{"compound": "tetragonal LaCd9Al2", "space_group": "I41/amd", "method": "DFT-r2SCAN", "unit-cell volume (48 atoms) [Å³]": 1050, "volume per atom [Å³]": 21.88}
{"compound": "tetragonal Ag2CuTaTe4", "space_group": "P-42m", "method": "vdW-DF2", "unit-cell volume [Å³]": 278.2, "number of formula units Z": 1}
{"compound": "tetragonal K2CdGeTe4", "space_group": "I-4", "method": "DFT-PBEsol", "unit-cell volume (16 atoms) [Å³]": 587.3, "volume per atom [Å³]": 36.71}
{"compound": "tetragonal MnCo3Al4", "space_group": "P4/mmm", "method": "DFT-PBEsol", "unit-cell volume (8 atoms) [Å³]": 92.43}
{"compound": "NpTaO4", "space_group": "P2/c", "method": "DFT-r2SCAN", "unit-cell volume [Å³]": 159.8, "number of atoms in the cell": 12}
{"compound": "monoclinic LaAcTh2Sb4", "space_group": "P2/m", "method": "r²SCAN+rVV10", "unit-cell volume (Z = 1) [Å³]": 273.5, "volume per atom [Å³]": 34.19}
{"compound": "SrNiSi2", "space_group": "R-3m", "method": "HISS", "unit-cell volume (hexagonal axes, Z = 3) [Å³]": 225.6}
{"compound": "triclinic K2CdSnTeSeS2", "space_group": "P1", "method": "r²SCANh", "unit-cell volume (Z = 1) [Å³]": 233.8, "volume per atom [Å³]": 29.23}